Computed values

formula; symmetry; case; method; remark; result; experiment
antipolar orthorhombic HfO2(0 1 0) surface; -; terminated by O over Hf, O and O, from the bulk band edges; HSE06; -; surface ionization energy 8.66 eV; -
1T-SnSe2(01-13) surface; P-3m1; terminated by Se over Sn, from the bulk band edges; r²SCAN+rVV10; -; surface ionization energy 6.17 eV; -
Ga8Ba8O19(1 3 -1) surface; C2/m; -; r2SCAN; -; surface ionization energy 3.86 eV; -
BiCaO2I(1 0 0) surface; I4mm; film thickness 8.0 Å; HSE06; -; surface ionization energy 5.83 eV; -
8H-SiC(10-10) surface; -; terminated by SiC (out of Si3C3) over Si2C2 (out of Si3C3) and Si2C2, from the bulk band edges; HSE06; -; surface ionization energy 6.29 eV; SiC (phase not stated): surface ionisation energy = 6.5 eV (approximate value)
SnCsS3; -; (110) film, ~7 Å thick, outermost S replaced by Te; HSE06; -; ionization potential 5.53 eV; -
ZnAg2I4(1 1 0) surface; Pmn2_1; terminated by Zn over I, from the bulk band edges; r²SCAN+rVV10; -; surface ionization energy 6.08 eV; -
huntite-type HoAl3B4O12(11-23) surface; -; terminated by O over 2 O, O and Ho, from the bulk band edges; HSE06; 4f levels left out; surface ionization energy 8.59 eV; -